DFT results

We ran DFT-r2SCAN on ScAuAs2 (space group P4/nmm) and found that its resistivity × MFP, worst axis is 39.6 ×10⁻¹⁶ Ω m².